Computed values

Task: estimate the PET-OMat-S (machine-learned potential) result for TiZr2TaN4 [Pmm2, no. 25].
Answer: unit cell volume (8 atoms) 89.37 Å³

Task: estimate the rev-vdW-DF2 result for Cu2SeBr [R3m, no. 160].
Answer: volume of the unit cell (hexagonal axes) 262.0 Å³ and number of formula units Z 3

Q: What does PBEsol give for SnGeSi2O8 [C2, no. 5]?
A: The unit cell volume is 368.5 Å³, the number of formula units Z is 2 and the volume per atom is 15.35 Å³.

Task: estimate the r²SCAN result for Au2ZnMgRb2Te4 [C222, no. 21].
Answer: volume of the unit cell 680.1 Å³ and number of formula units Z 2

Q: What does PBEsol give for AlFe2La [R-3m, no. 166]?
A: The conventional cell volume (hexagonal axes, 12 atoms) is 223.4 Å³.

Task: estimate the r²SCAN+U result for FeNiAc2O6 [I4/m, no. 87].
Answer: cell volume 246.0 Å³ and number of formula units Z 2

Q: What does PET-OMat-S+D3(BJ) (machine-learned potential) give for NaH2N [P-421m, no. 113]?
A: The unit-cell volume (Z = 2) is 75.80 Å³.

Q: What does WC give for RuBeSi [I4mm, no. 107]?
A: The unit-cell volume (Z = 2) is 66.79 Å³.

Task: estimate the r²SCAN+rVV10 result for Pm2TlLiS4 [Cmcm, no. 63].
Answer: unit cell volume 792.0 Å³ and number of formula units Z 4

Task: estimate the r²SCAN+rVV10 result for TaS2 (tantalum disulfide) [R-3m, no. 166].
Answer: cell volume (hexagonal axes, Z = 3) 179.2 Å³

Q: What does r²SCAN+rVV10 give for Fe2KS3 [Cmcm, no. 63]?
A: The unit cell volume (Z = 4) is 529.2 Å³.

Q: What does SevenNet-l3i5 (machine-learned potential) give for CoAu2AgSn4 [P2/m]?
A: The cell volume V is 176.4 Å³ and the number of formula units Z is 1.